Formula  Symmetry  Functional  Result
AlWCN  P3m1  PET-OMAD-S (machine-learned potential)  unit-cell volume 46.86 Å³; number of formula units Z 1
LuSc3Se4  Pm-3m, No. 221  r²SCANh  cell volume V 166.1 Å³; number of formula units Z 1
Ti3NbRu4  Pmmm  DFT-r2SCAN  unit cell volume 118.1 Å³; number of atoms in the cell 8
Rb2Al2Se3S  P1  PET-MAD-S 1.6 (machine-learned potential)  unit cell volume (8 atoms) 249.2 Å³
trigonal lithium metaniobate  -  MACE-MPA-0+D3(BJ) (machine-learned potential)  unit cell volume (hexagonal axes, Z = 6) 324.4 Å³
Fe3Sb2S4  P21/c  DFT-PBE  unit-cell volume (Z = 2) 289.8 Å³
MnReS4  P-1  PBE+D3(BJ)  volume of the conventional unit cell 202.0 Å³; number of formula units Z 2
Sn2GeS3  P-3m1, No. 164  MACE-MPA-0 (machine-learned potential)  cell volume V (Z = 1) 140.4 Å³